tetragonal Mn₄Fe₂GeSi [P4̄m2, No. 115], at 16 GPa by PET-OMat-S (machine-learned potential) → volume per atom 10.6 A^3/atom
Na3MgCo2O6 [C2] by r2SCAN+U → m_h* along b 3.4 m_e, hole eff. mass (a direction) 3.4 m_e, hole effective mass m_h* normal to the (001) plane 29 m_e
orthorhombic K₂Li₄SbP [Pmm2, No. 25] by r2SCAN → splitting of the top two valence bands 0.64 eV
orthorhombic Ga₄SnO₇ [Pmn2₁, No. 31], hole self-trapping by r2SCAN → polaron stabilization energy 0.60 eV, level energy relative to the VBM (E − E_VBM) 1.50 eV, lattice distortion energy 0.90 eV, barrier height for site-to-site hopping 0.22 eV
cubic In₃GaP₄ [P4̄3m, No. 215], H interstitial defect by HSE06 → transition level (-/+) above E_v 1.35 eV, transition level (-/+) below E_c 0.22 eV
rhombohedral SrAu₆Ge₃ [R3, No. 146] by r2SCAN → D(E_F) with spin-orbit interaction 0.39 per eV per atom
TaRhCo [P63/mmc], +1.5% biaxial strain in the (0001) plane by WC → average DOS within approximately ±0.2 eV of the Fermi level 0.978 states/eV per atom
orthorhombic TaPt₂Ni [Pmmn, No. 59] by MACE-MPA-0 (machine-learned potential) → Hill shear modulus 92.79 GPa, isotropic Young's modulus in the Voigt–Reuss–Hill (VRH) scheme 248.6 GPa, ν_VRH 0.340, longitudinal sound velocity v_l (polycrystalline) 4.640 km s⁻¹, S-wave velocity of the polycrystalline material 2.287 km s⁻¹, Debye temperature from elastic wave velocities 311.8 K
tetragonal Mg₂TiAu₃ [P4/mmm, No. 123] by r2SCAN (remark: metallic, and in good metals electrons carry most of the heat) → B/G 2.66, compressional wave velocity 3.82 km s⁻¹, v_t 1.91 km s⁻¹, mean sound velocity v_m 2.14 km s⁻¹, θ_Debye 247 K, minimum lattice contribution to the thermal conductivity 0.63 W/(m·K)
orthorhombic IrF₄ [Fdd2, No. 43], (010) facet, thickness t = 11.9 Å by PBEsol → valence band maximum below the vacuum level 7.28 eV
C8H10FeN4O6S2 [P-1] by r2SCAN+rVV10 → B/G 2.33, compressional wave velocity 4.99 km s⁻¹, v_t 2.61 km s⁻¹, mean sound velocity v_m 2.92 km s⁻¹, θ_Debye 407 K, minimum lattice contribution to the thermal conductivity 1.2 W/(m·K)
hexagonal V₃SiS₆ [P6₃/mcm, No. 193] by r2SCAN (remark: With all its spins parallel, the crystal lies 54 meV per spin above this order in r2SCAN, which is far less than in the model. So its spins don't follow the model, and none of these values can be relied on) → Curie–Weiss θ -1710 K
trigonal Mg₄Hg₂S₅Se [P3m1, No. 156] by r2SCAN → average electron effective mass 0.16 m_e
orthorhombic Ca₂MgAs₂ [Cmc2₁, No. 36], temp. 300 K by r2SCAN+rVV10 → κ_ph ∥ a 4.1 W/(m·K), κ_ph ∥ b 2.5 W/(m·K), c-axis lattice thermal conductivity 3.0 W/(m·K)
monoclinic FeTe₂O₅Br [P2₁/c, No. 14] by HSEsol → E_f -1.15 eV per atom
SrGe2P2 [P42mc], at 600 K by r2SCAN → intragrain lattice thermal conductivity along a for a grain size of 100 nm 0.72 W/(m·K), intragrain lattice thermal conductivity along b for a grain size of 100 nm 0.72 W/(m·K), c-axis κ_ph within one 100 nm crystallite 0.65 W/(m·K)